DFT results

CuAl2-type Ta<sub>2</sub>Ni by PBE -> cell volume 188.8 Å³, number of atoms in the cell 12
Sr2ThC6 (space group C2/c) by r²SCAN+rVV10 -> cell volume (Z = 4) 641.9 Å³
ordered NaTa<sub>0.5</sub>Nb<sub>0.5</sub>O<sub>2</sub> (space group P-3m1) by r2SCAN -> cell volume (16 atoms) 173.8 Å³
LiCa<sub>2</sub>InGe<sub>2</sub> (space group Pnma) by r2SCAN -> cell volume 538.6 Å³, number of atoms in the cell 24
Ba<sub>2</sub>HfTiRh<sub>2</sub>P<sub>4</sub> (space group C222) by HSE12 -> cell volume 423.8 Å³, number of formula units Z 2
Au<sub>2</sub>HgSiTe<sub>4</sub> (space group I-42m) by r2SCAN -> cell volume (16 atoms) 495.0 Å³
V<sub>4</sub>CN (space group P-3m1) by SevenNet-l3i5 (machine-learned potential) -> cell volume (Z = 1) 64.39 Å³
1T-SnSe<sub>2</sub> (space group P-3m1) by PBE+D3(BJ) -> cell volume (3 atoms) 76.70 Å³, volume per atom 25.57 Å³
SrAl4O7 (space group Pmn21) by r2SCAN -> cell volume (Z = 2) 319.2 Å³
K<sub>2</sub>Se (space group Pnma) by PET-OMat-S+D3(BJ) (machine-learned potential) -> cell volume (12 atoms) 395.0 Å³
Ti3MoZn2 (space group Cmmm) by SevenNet-l3i5 (machine-learned potential) -> cell volume 189.1 Å³, number of atoms in the cell 12
wolframite-type MnMoO<sub>4</sub> by r²SCAN+U+rVV10 -> cell volume (Z = 2) 135.6 Å³, volume per atom 11.30 Å³
Sc<sub>2</sub>InYN<sub>4</sub> (space group P2/m) by N12 -> cell volume 97.19 Å³, number of atoms in the cell 8
ZrGa2-type TiAl<sub>2</sub> by r2SCAN -> cell volume 188.4 Å³, number of atoms in the cell 12
Sr2HfNbO6 (space group P4/mmm, No. 123) by PBEsol -> cell volume (10 atoms) 133.6 Å³
Y2Fe2RhIr2B4 (space group Fmmm) by r2SCAN -> cell volume 590.0 Å³, number of formula units Z 4